First-principles data

Task: estimate the r2SCAN result for trigonal Sr$_{2}$IrGa$_{6}$ intermetallic (space group #164).
Answer: electronic DOS at the Fermi energy 0.32 per eV per atom

Task: estimate the HSE06 result for Sc$_{i}^{0}$ in orthorhombic lanthanum scandium carbide LaScC (space group #59) (36-site supercell, all Δμ = 0 relative to the elemental phases) (remark: doubtful: it includes the strain energy of another functional's geometry).
Answer: ΔE$_{f}$ 1.49 eV

Q: What does r2SCAN+U give for triclinic titanium vanadium oxide TiV$_{3}$O$_{8}$ (space group #1)?
A: The pressure coefficient of the band gap dE_g/dP is -30.0 meV/GPa, the calculated derivative of the band gap with respect to ln V is 5.03 eV, the calculated direct band gap deformation potential ∂E$_{g}$,dir/∂ln V is 3.60 eV, the log-log slope of magnetic moment versus volume is 0.35 and the modulus of hydrostatic compression is 167 GPa.

Task: estimate the r2SCAN result for Nd2BiO2 (space group I4/mmm).
Answer: absolute value of eQV_zz/h at the oxygen nucleus 0.537 MHz and frequency of the uppermost O NQR line 0.161 MHz

Q: What does r2SCAN+rVV10 give for orthorhombic cesium lithium copper chloride Cs$_{2}$LiCuCl$_{4}$ (space group #70)?
A: The NN Cu–Cl separation is 2.32 Å, the NN Li–Cl separation is 2.34 Å and the NN Cs–Cl separation is 3.49 Å.

Task: estimate the r2SCAN result for tetragonal scandium chromium iron boride Sc$_{2}$CrFe$_{5}$B$_{2}$ (space group #90).
Answer: formation enthalpy -0.10 eV atom⁻¹

Task: estimate the r2SCAN result for tetragonal zirconium titanium nitride Zr$_{4}$TiN$_{5}$ (space group #87).
Answer: absolute value of eQV_zz/h at the titanium nucleus 9.03 MHz and frequency of the uppermost Ti NQR line 1.94 MHz

Task: estimate the r2SCAN result for a (10$\bar{1}$1) slab of trigonal barium magnesium phosphide BaMg$_{2}$P$_{2}$ (space group #164).
Answer: VBM depth below vacuum 3.75 eV

Task: estimate the r2SCAN+rVV10 result for rhombohedral potassium cerium yttrium selenide K$_{4}$CeY$_{3}$Se$_{8}$ (space group #166).
Answer: EFG V$_{zz}$ (Y) 1.35 ×10²¹ V/m² and η$_{Q}$(Y) 0.33

Task: estimate the r2SCAN result for cubic radium zirconium tin oxide Ra$_{2}$ZrSnO$_{6}$ (space group #225) (+2% (001) biaxial strain).
Answer: lowest zone-center optical phonon frequency (negative if imaginary) 89.74 1/cm, direction-averaged optical dielectric constant 4.401, isotropically averaged refractive index n(λ → ∞) 2.098 and linear birefringence (e-ray index minus o-ray index) -0.001

Q: What does r2SCAN give for tetragonal potassium carbide K$_{2}$C$_{2}$ (space group #142)?
A: The B$_{0}$ is 21 GPa.

Q: What does r2SCAN give for Rb2NiNp3O12 (space group R-3m)?
A: The formation energy relative to the convex hull is 51 meV atom⁻¹, the cohesive energy is 5.48 eV atom⁻¹, the density is 6.16 g/cm^3 and the ΔH$_{f}$ (incl. SOC) is -2.573 eV atom⁻¹.